First-principles data

- CeTe3 (space group Cmcm): r²SCAN+rVV10 (remark: in its own antiferromagnetic order) magnetic moment 0.00 μB/atom